formula	space group	system	theory	result
In5SnO8	F-43m	(100) surface	r2SCAN+rVV10	work function 3.75 eV
PbZnF6	No. 148	at T = 300 K	DFT (r2SCAN)	lattice thermal conductivity (a) 3.7 W/(m K); lattice thermal conductivity (b) 3.7 W/(m K); lattice thermal conductivity (c) 5.3 W/(m K)